Calculated properties

Ga2AlP3 (space group Pmma) by r²SCAN -> unit cell volume (Z = 2) 246.0 Å³
Ge3Sn4 (space group P-3m1) by r²SCAN -> volume of the conventional unit cell (7 atoms) 173.1 Å³, volume per atom 24.73 Å³
Na3Fe2N4 (space group P-1) by r²SCAN -> unit-cell volume (18 atoms) 232.2 Å³
ZrP2 (space group P6/mmm) by LDA -> unit cell volume 46.98 Å³, number of formula units Z 1, volume per atom 15.66 Å³
YInSe3 (space group R3c) by GGA-PBEsol -> unit cell volume (hexagonal axes) 803.7 Å³, number of atoms in the cell 30, volume per atom 26.79 Å³
K2ZrRuO6 (space group Fm-3m) by r²SCAN -> cell volume 511.0 Å³, number of atoms in the cell 40
K3NaGe4O6 (space group R3) by r²SCAN -> unit cell volume (hexagonal axes) 739.2 Å³, number of formula units Z 3
hexagonal GeSb2Te4 (space group R-3m) by rev-vdW-DF2 -> cell volume V (hexagonal axes) 629.7 Å³, number of atoms in the cell 21, volume per atom 29.99 Å³